{"compound": "tetragonal Sr2Pt4SbAs3", "space_group": "#115", "method": "r²SCAN", "field gradient Vzz (Sr) [×10²¹ V/m²]": 0.55, "field gradient's asymmetry (Sr)": 0.60, "quadrupole coupling size (Sr) [MHz]": 4.07, "highest NQR line (Sr) [MHz]": 0.658, "field gradient Vzz (Sb) [×10²¹ V/m²]": -14.5, "field gradient's asymmetry (Sb)": 0.00}
{"compound": "orthorhombic W2NiRh", "space_group": "#25", "method": "r²SCAN", "field gradient Vzz (Ni) [×10²¹ V/m²]": 1.10, "field gradient's asymmetry (Ni)": 0.51, "quadrupole coupling size (Ni) [MHz]": 4.30, "highest NQR line (Ni) [MHz]": 2.24, "field gradient Vzz (Rh) [×10²¹ V/m²]": -2.48, "field gradient's asymmetry (Rh)": 0.37}
{"compound": "orthorhombic La2SnO5", "space_group": "#62", "method": "r²SCAN", "field gradient Vzz (Sn) [×10²¹ V/m²]": -6.60, "field gradient's asymmetry (Sn)": 0.94}
{"compound": "orthorhombic MgCo2Sn2", "space_group": "#59", "method": "r²SCAN", "field gradient Vzz (Mg) [×10²¹ V/m²]": 1.31, "field gradient's asymmetry (Mg)": 0.46, "quadrupole coupling size (Mg) [MHz]": 6.31, "highest NQR line (Mg) [MHz]": 1.82}
{"compound": "Ba2AgIn3Sn4", "space_group": "P-4m2", "method": "r²SCAN", "field gradient Vzz (Ba) [×10²¹ V/m²]": -1.84, "field gradient's asymmetry (Ba)": 0.51, "quadrupole coupling size (Ba) [MHz]": 10.5, "highest NQR line (Ba) [MHz]": 5.47, "field gradient Vzz (Ag) [×10²¹ V/m²]": -2.00, "field gradient's asymmetry (Ag)": 0.00}
{"compound": "AlPO4 tridymite", "space_group": "#186", "method": "r²SCAN", "field gradient Vzz (Al) [×10²¹ V/m²]": 0.02, "field gradient's asymmetry (Al)": 0.00, "quadrupole coupling size (Al) [MHz]": 0.071, "highest NQR line (Al) [MHz]": 0.021, "field gradient Vzz (P) [×10²¹ V/m²]": 0.00}
{"compound": "monoclinic BaSe2", "space_group": "#15", "method": "r2SCAN+rVV10", "field gradient Vzz (Ba) [×10²¹ V/m²]": -3.01, "field gradient's asymmetry (Ba)": 0.41, "quadrupole coupling size (Ba) [MHz]": 17.2, "highest NQR line (Ba) [MHz]": 8.82, "field gradient Vzz (Se) [×10²¹ V/m²]": 58.3, "field gradient's asymmetry (Se)": 0.10}
{"compound": "tetragonal LaMnNiP2", "space_group": "#119", "method": "r²SCAN", "field gradient Vzz (La) [×10²¹ V/m²]": -0.09, "field gradient's asymmetry (La)": 0.00, "quadrupole coupling size (La) [MHz]": 0.439, "highest NQR line (La) [MHz]": 0.094, "field gradient Vzz (Mn) [×10²¹ V/m²]": 2.50, "field gradient's asymmetry (Mn)": 0.00}
{"compound": "monoclinic Zr2PdSb", "space_group": "#11", "method": "r²SCAN", "field gradient Vzz (Pd) [×10²¹ V/m²]": -5.12, "field gradient's asymmetry (Pd)": 0.54, "quadrupole coupling size (Pd) [MHz]": 81.6, "highest NQR line (Pd) [MHz]": 23.3, "field gradient Vzz (Sb) [×10²¹ V/m²]": -4.15, "field gradient's asymmetry (Sb)": 0.66}
{"compound": "rhombohedral ZnSiAs2", "space_group": "#160", "method": "r²SCAN", "field gradient Vzz (Zn) [×10²¹ V/m²]": 6.50, "field gradient's asymmetry (Zn)": 0.00, "quadrupole coupling size (Zn) [MHz]": 19.2, "highest NQR line (Zn) [MHz]": 5.75, "field gradient Vzz (Si) [×10²¹ V/m²]": -3.42, "field gradient's asymmetry (Si)": 0.00}
{"compound": "hexagonal YPbH", "space_group": "#187", "method": "r²SCAN", "field gradient Vzz (Y) [×10²¹ V/m²]": 7.03, "field gradient's asymmetry (Y)": 0.00, "field gradient Vzz (Pb) [×10²¹ V/m²]": -78.1, "field gradient's asymmetry (Pb)": 0.00, "field gradient Vzz (H) [×10²¹ V/m²]": -0.66, "field gradient's asymmetry (H)": 0.00}
{"compound": "C15 TmIr2", "method": "r²SCAN", "field gradient Vzz (Tm) [×10²¹ V/m²]": 0.00}